Computed values

Formula; Space group; Functional; Cell volume V [Å³]; Number of formula units Z
AgAlS2; P3m1; DFT-PBEsol; 71.44; 1